At the r2SCAN meta-GGA level, Mg3Ga2Al (space group Ibam, #72) shows a volume-normalized absorption cross section of a small nanosphere in water (400–700 nm) of 6.6 μm²/μm³ and a volume-normalized absorption cross section of a small nanosphere in water (700–1350 nm) of 3.6 μm²/μm³.
According to r2SCAN meta-GGA, Y3Mg3Rh2Al (space group P-62m, #189) has a volume-normalized absorption cross section of a small nanosphere in water (400–700 nm) of 16 μm²/μm³ and a volume-normalized absorption cross section of a small nanosphere in water (700–1350 nm) of 5.1 μm²/μm³.
At the r2SCAN meta-GGA level, Sc4Pd2Ag (space group R-3m, #166) shows a volume-normalized absorption cross section of a small nanosphere in water (400–700 nm) of 25 μm²/μm³ and a volume-normalized absorption cross section of a small nanosphere in water (700–1350 nm) of 8.1 μm²/μm³.
According to r2SCAN meta-GGA, TiVMn2 (space group P4/mmm) has a volume-normalized absorption cross section of a small nanosphere in water (400–700 nm) of 11 μm²/μm³ and a volume-normalized absorption cross section of a small nanosphere in water (700–1350 nm) of 5.8 μm²/μm³.
At the r2SCAN meta-GGA level, Ir4SiP (space group P4/mmm, #123) shows a volume-normalized absorption cross section of a small nanosphere in water (400–700 nm) of 24 μm²/μm³ and a volume-normalized absorption cross section of a small nanosphere in water (700–1350 nm) of 1.7 μm²/μm³.
According to r2SCAN meta-GGA, Y3Rh4Si4 (space group Immm) has a volume-normalized absorption cross section of a small nanosphere in water (400–700 nm) of 22 μm²/μm³ and a volume-normalized absorption cross section of a small nanosphere in water (700–1350 nm) of 5.2 μm²/μm³.
According to r2SCAN meta-GGA, TiTaMo4 (space group Cmmm, #65) has a volume-normalized absorption cross section of a small nanosphere in water (400–700 nm) of 9.8 μm²/μm³ and a volume-normalized absorption cross section of a small nanosphere in water (700–1350 nm) of 3.8 μm²/μm³.
At the r2SCAN meta-GGA level, CrMn2Zn (space group Fm-3m, #225) shows a volume-normalized absorption cross section of a small nanosphere in water (400–700 nm) of 16 μm²/μm³ and a volume-normalized absorption cross section of a small nanosphere in water (700–1350 nm) of 7.7 μm²/μm³.
At the r2SCAN meta-GGA level, IrCuZn3 (space group C2/m, #12) shows a volume-normalized absorption cross section of a small nanosphere in water (400–700 nm) of 18 μm²/μm³ and a volume-normalized absorption cross section of a small nanosphere in water (700–1350 nm) of 5.1 μm²/μm³.
According to r2SCAN meta-GGA, Mg2Pd2In (space group Immm) has a volume-normalized absorption cross section of a small nanosphere in water (400–700 nm) of 23 μm²/μm³ and a volume-normalized absorption cross section of a small nanosphere in water (700–1350 nm) of 5.2 μm²/μm³.
According to r2SCAN meta-GGA, Mg14SnSb (space group P-6m2, #187) has a volume-normalized absorption cross section of a small nanosphere in water (400–700 nm) of 6.7 μm²/μm³ and a volume-normalized absorption cross section of a small nanosphere in water (700–1350 nm) of 1.8 μm²/μm³.
At the r2SCAN meta-GGA level, ordered Hf0.5Ti0.5Fe (space group P4/mmm, #123) shows a volume-normalized absorption cross section of a small nanosphere in water (400–700 nm) of 7.2 μm²/μm³ and a volume-normalized absorption cross section of a small nanosphere in water (700–1350 nm) of 3.1 μm²/μm³.
At the r2SCAN meta-GGA level, MoRh4Pt4 (space group I4/mmm) shows a volume-normalized absorption cross section of a small nanosphere in water (400–700 nm) of 6.9 μm²/μm³ and a volume-normalized absorption cross section of a small nanosphere in water (700–1350 nm) of 1.8 μm²/μm³.
According to r²SCAN+rVV10, Ba2SnBiSb (space group Pmmn, #59) has a volume-normalized absorption cross section of a small nanosphere in water (400–700 nm) of 15 μm²/μm³ and a volume-normalized absorption cross section of a small nanosphere in water (700–1350 nm) of 4.3 μm²/μm³.
According to r2SCAN meta-GGA, Ca3MgIn2 (space group Cmmm) has a volume-normalized absorption cross section of a small nanosphere in water (400–700 nm) of 23 μm²/μm³ and a volume-normalized absorption cross section of a small nanosphere in water (700–1350 nm) of 8.6 μm²/μm³.
According to r2SCAN meta-GGA, VMo4 (space group R-3m, #166) has a volume-normalized absorption cross section of a small nanosphere in water (400–700 nm) of 9.6 μm²/μm³ and a volume-normalized absorption cross section of a small nanosphere in water (700–1350 nm) of 3.8 μm²/μm³.
At the r²SCAN+rVV10 level, Sn3IrS8 (space group C2/m, #12) shows a volume-normalized absorption cross section of a small nanosphere in water (400–700 nm) of 4.7 μm²/μm³ and a volume-normalized absorption cross section of a small nanosphere in water (700–1350 nm) of 4.2 μm²/μm³.
At the r²SCAN+rVV10 level, Ca2SbS (space group R-3m, #166) shows a volume-normalized absorption cross section of a small nanosphere in water (400–700 nm) of 25 μm²/μm³ and a volume-normalized absorption cross section of a small nanosphere in water (700–1350 nm) of 8.7 μm²/μm³.
According to r2SCAN meta-GGA, L12 WCo3 has a volume-normalized absorption cross section of a small nanosphere in water (400–700 nm) of 6.6 μm²/μm³ and a volume-normalized absorption cross section of a small nanosphere in water (700–1350 nm) of 1.8 μm²/μm³.
At the r2SCAN meta-GGA level, Ba2Au3GaGe4 (space group P-4m2, #115) shows a volume-normalized absorption cross section of a small nanosphere in water (400–700 nm) of 18 μm²/μm³ and a volume-normalized absorption cross section of a small nanosphere in water (700–1350 nm) of 6.1 μm²/μm³.
At the r2SCAN meta-GGA level, Ba2PtAuIn4 (space group Amm2, #38) shows a volume-normalized absorption cross section of a small nanosphere in water (400–700 nm) of 19 μm²/μm³ and a volume-normalized absorption cross section of a small nanosphere in water (700–1350 nm) of 6.6 μm²/μm³.
At the r2SCAN meta-GGA level, Nb3AlB4 (space group Pmmm) shows a volume-normalized absorption cross section of a small nanosphere in water (400–700 nm) of 11 μm²/μm³ and a volume-normalized absorption cross section of a small nanosphere in water (700–1350 nm) of 5.1 μm²/μm³.
At the r²SCAN+rVV10 level, Ca2GaBr (space group P21/m, #11) shows a volume-normalized absorption cross section of a small nanosphere in water (400–700 nm) of 23 μm²/μm³ and a volume-normalized absorption cross section of a small nanosphere in water (700–1350 nm) of 5.1 μm²/μm³.
According to r2SCAN meta-GGA, HfAg2 (space group I4/mmm) has a volume-normalized absorption cross section of a small nanosphere in water (400–700 nm) of 16 μm²/μm³ and a volume-normalized absorption cross section of a small nanosphere in water (700–1350 nm) of 5.1 μm²/μm³.